DFT results

cubic chromium(III) nitride; vdW-DF2 (remark: in its own antiferromagnetic order); magnetic moment 0.0 μB/atom
vanadium(IV) sulfide (VS2) in P-6m2, hexagonal; r²SCAN + spin-orbit coupling; magnetic anisotropy constant -0.38 MJ/m³; magnetic anisotropy energy -0.13 meV per magnetic atom
LaCePr2N4 in P2/m; HSE (remark: 4f moments left out); sizes of the largest moments within atomic spheres (Ce) 0.78 μB
scandium(I) chloride (ScCl) in R-3m, rhombohedral; r²SCAN, from the Fermi surface; mean plasma frequency 1.22 eV
Mg2Cr2O7 in C2/m, spins up-up-down; BLYP+U; largest spin moment on one atom 1.405 μB; energy relative to the parallel start 2.483 meV per Cr atom
PdAu3H in P3m1; r²SCAN; volume 15 Å³/atom
alpha-cobalt diiodide; r²SCANh; formation energy -0.5 eV/atom [experimental value: formation enthalpy -88.7 kJ/mol (298 K)]
In4Al2NP5 in Pm, monoclinic, cadmium at the aluminum position (site 2 of 2), 1 in 4; PET-OMat-S (machine-learned potential); substitution energy 1.7 eV
ZrS2 in R-3m; rVV10; computed smallest direct gap 1.420 eV
lanthanum oxyselenide (La2O2Se) in P6_3/mmc, hexagonal, at 300 K; r²SCAN; cubic forces at classical thermal displacements percent of harmonic 15; four phonon percent of heat carrying phonons scattering 5; tunnelling percent of conductivity 2
Tl2GeSe3 in P-1; r²SCAN+rVV10 and r²SCAN; strongest infrared line 257 cm-1; strongest infrared line's intensity 272 km/mol; total infrared intensity 1041 km/mol; highest polar longitudinal frequency 313 cm-1
ScNiIr2B in P4/mmm, tetragonal; r²SCAN; formation energy -0.7 eV/atom
cubic CuBr(110)/monoclinic Ga2O3(100) junction; r²SCAN+rVV10; work of separation 0.221 J/m²; shortest distance across 1.98 Å; interface dipole 0.344 eV
RhPtAuIn in F-43m, cubic; r²SCAN; interband ε2 (0.5 eV) 17; interband ε2 (0.75 eV) 41; interband ε2 (1 eV) 33; interband ε2 (1.25 eV) 24; interband ε2 (1.5 eV) 27; interband ε2 (2 eV) 18
Co5Si in P4/mmm, tetragonal; PBEsol+DMFT; largest lasting moment of a d shell in the paramagnet 0.996 μB; largest instantaneous moment of a d shell 1.674 μB; mass enhancement of the quasiparticles 2.454
Ba2DyWO6 in C2/m, monoclinic; HSE (remark: 4f levels left out); computed band gap 0.9 eV
TaNiB3 in Cmcm; r²SCAN; interband ε2 (3 eV) 16; interband ε2 (5 eV) 9.9
Li2BeSiTe4 in I-4; r²SCAN; lowest optical phonon at the zone centre (negative if imaginary) 55.30 cm⁻¹; mean electronic relative permittivity 6.305; long-wavelength refractive index (mean over directions) 2.511; birefringence (extraordinary less ordinary index) 0.081
Tl3Er2TmTe6 in C2/m, monoclinic; HSE (remark: 4f levels left out); computed least direct gap 1.50 eV; computed band gap with spin-orbit coupling 0.83 eV; computed least direct gap with spin-orbit coupling 1.24 eV
Mg2HgSe3 in Cc, monoclinic, hydrogen interstitial, in the growth that favours it most; r²SCAN+rVV10 with HSE06 band edges; formation energy with Fermi level in mid gap 1.23 eV
Au(111) on MoN(10−10) (δ-MoN structure); r²SCAN+rVV10; work of separation 1.74 J/m²; work of adhesion (at most twice the metal's surface energy) 1.74 J/m²; contact angle 65.3 degrees; spacing 1.99 Å
Ta2FeRh9 in P4/mmm; r²SCAN; magnetisation 0.27 T; spin polarisation at Fermi level 12 %
chalcopyrite cadmium germanium diarsenide in I-42d, tetragonal, arsenic vacancy; r²SCAN+rVV10 with HSE06 band edges (remark: further charges may be stable); unpaired electrons (charge 0) 1; unpaired electrons (charge -1) 0.00
Sr4Pd3Pt in Pmm2, orthorhombic; r²SCAN; elastic constant (C44) 29.1 GPa; elastic constant (C55) 22.2 GPa; elastic constant (C66) 25.4 GPa